## orthorhombic dysprosium aluminate, at a temperature of 600 K
r2SCAN meta-GGA results
κ_lat: 5.4 W/m·K
isotopically pure κph: 5.4 W/m·K
lattice contribution to the thermal conductivity with 100 nm grains: 4.1 W/m·K
thermal diffusivity due to phonons: 1.4 mm²/s
constant-volume volumetric heat capacity ρc_v: 3.74 MJ/(m³ K)
anharmonic phonon line width in % of frequency (heat-capacity-weighted average): 3.4